DFT results

formula	space group	system	theory	RPA adsorption energy of H [eV]	RPA adsorption energy of S [eV]	ΔΔE_ads(H − S) at the RPA level [eV]
palladium thallium arsenide Pd5TlAs	P4/mmm, #123	(112) surface plane, sites: 1	RPA, on RPBE's structures	-0.54	-0.96	0.42